Calculated properties

Crystal & Space group & System & Functional & Remark & Result \\
\hline
Ta$_{2}$HfC$_{3}$ & Immm, No. 71 & - & r2SCAN meta-GGA & - & D$_{calc}$ 13.87 g/cm³; energy relative to the most stable decomposition products 4 meV atom⁻¹; E$_{coh}$ 8.36 eV per atom; density of states at the Fermi level 0.26 per eV per atom \\
amorphous Hf$_{34}$P$_{13}$Zr$_{53}$ & - & - & r2SCAN meta-GGA & a learned potential made the glass; some cells are partly ordered & material density 8.75 g/cm³ \\
LiSb$_{3}$O$_{8}$ & P2$_{1}$/c, No. 14 & - & r2SCAN meta-GGA & - & D$_{calc}$ 6.221 g/cm³; average nearest-neighbor distance ⟨d$_{NN}$⟩ 1.961 Å; lattice parameter a 7.335 Å; b-axis length 5.079 Å; cell parameter along the c axis 14.99 Å; angle β between the conventional lattice vectors a and c 107.0 ° \\
orthorhombic Sr$_{2}$Si & - & - & r2SCAN meta-GGA & - & D$_{calc}$ 3.37 g/cm³; energy relative to the most stable decomposition products -35 meV atom⁻¹; E$_{coh}$ 3.22 eV per atom \\
Sb$_{3}$O$_{4}$F & Pc, No. 7 & NSP calculation & r2SCAN meta-GGA & - & D$_{calc}$ 5.54 g/cm³; E$_{coh}$ 4.06 eV per atom \\
AgGaZn5 & P4/mmm & - & r2SCAN meta-GGA & - & D$_{calc}$ 7.405 g/cm³; average nearest-neighbor distance ⟨d$_{NN}$⟩ 2.674 Å; lattice parameter a 3.880 Å; cell parameter along the c axis 7.513 Å; average distance from the Zn site to its first coordination shell 2.734 Å \\
Mn$_{2}$CoNiO$_{6}$ & R3, No. 146 & - & r2SCAN+U & - & D$_{calc}$ 5.61 g/cm³; energy relative to the most stable decomposition products 1 meV atom⁻¹ \\
MgNaBO$_{3}$ & C2/c, No. 15 & - & r2SCAN meta-GGA & - & D$_{calc}$ 2.97 g/cm³ \\